tetragonal LiScSb [#129]
functional: r2SCAN meta-GGA
maximum atomic magnetic moment μ_max: 0.20 μB
net magnetization: 0.00 T
magnitude of the spin polarisation of the Fermi-level density of states: 0.00 %
energy of the lowest non-ferromagnetic order relative to the ferromagnetic state: -5 meV per magnetic atom